Li3SnSiO4(BO3) (P21/m, #11) | DFT (r2SCAN) | energy above hull: 69 meV/atom | cohesive energy: 5.39 eV/atom | density: 3.48 g/cm³ | formation energy with spin-orbit coupling: -2.411 eV/atom
WMo3Te4Se4 (P3m1) | r2SCAN+rVV10 | energy above hull: 33 meV/atom | cohesive energy: 4.40 eV/atom | density: 7.80 g/cm³ | formation energy with spin-orbit coupling: -0.451 eV/atom